cubic Ba₂BiGaO₆ (space group Fm-3m)
functional: r2SCAN
volume of the conventional unit cell: 556.4 Å³
number of formula units Z: 4

Ti2NH (space group I41/amd)
functional: r2SCAN
volume of the conventional unit cell: 150.4 Å³
number of formula units Z: 4

orthorhombic WTa (space group Cmmm)
functional: MACE-MPA-0 (machine-learned potential)
volume of the conventional unit cell (Z = 2): 67.95 Å³

Hf3Cr2C2N3 (space group R3m)
functional: PBEsol
volume of the conventional unit cell (hexagonal axes): 313.5 Å³
number of atoms in the cell: 30
volume per atom: 10.45 Å³

rhombohedral PdGaO₂ (space group R-3m)
functional: r2SCANh
volume of the conventional unit cell (hexagonal axes, Z = 3): 134.0 Å³

TlPd2S3 (space group R-3m)
functional: r2SCAN+rVV10
volume of the conventional unit cell (hexagonal axes): 765.7 Å³
number of atoms in the cell: 36

hexagonal LaNi₂Si₃ (space group P6/mmm)
functional: PET-OMat-S (machine-learned potential)
volume of the conventional unit cell (Z = 1): 90.88 Å³

monoclinic K₃PdF₆ (space group P2₁/c)
functional: r2SCAN
volume of the conventional unit cell (20 atoms): 342.0 Å³